K3IrCl6 in No. 14 by r2SCAN+rVV10 -> E_coh with spin-orbit coupling 3.45 eV atom⁻¹